According to r2SCAN+rVV10 with HSE06 band edges, Erᵢ in PrErH₂Cl₄ (No. 187) (chemical potentials set by the host's decomposition products) (remark: further charges may be stable) has a formation energy with Fermi level at valence band top (charge +3) of -7.73 eV and a formation energy with Fermi level at valence band top (charge +2) of -4.84 eV.